First-principles data

## Sn4Al4Fe4Sc (Fmm2)
PBE results
volume of the unit cell: 878.3 Å³
number of atoms in the cell: 52
volume per atom: 16.89 Å³

## Al6Cu (I4/mmm)
PBEsol results
volume of the unit cell (14 atoms): 214.4 Å³